r2SCAN+rVV10 run on Cs2NaPa3S8 (space group R3m) finished: local magnetic moment on Pa = 0.59 μ_B
r2SCAN meta-GGA run on Mn3Fe (space group P4/mmm) finished: local magnetic moment on Fe = 2.37 μ_B
r2SCAN+rVV10 run on NaBa2CeS4 (space group P2/m) finished: local magnetic moment on Ce = 1.00 μ_B
r2SCAN meta-GGA run on KPu(PO4)2 (space group C2/m) finished: local magnetic moment on Pu = 2.81 μ_B
r2SCAN meta-GGA run on SrOs2F11 (space group I4/mcm) finished: local magnetic moment on Os = 1.15 μ_B
r2SCAN meta-GGA run on Ba4Pu3MoO12 (space group Im-3m) finished: local magnetic moment on Mo = 1.00 μ_B
r2SCAN+U run on UTiF6 (space group Immm) finished: local magnetic moment on U = 2.44 μ_B, local magnetic moment on Ti = 0.76 μ_B
r2SCAN meta-GGA run on Sc14ZrAl (space group Amm2) finished: local magnetic moment on Zr = 0.12 μ_B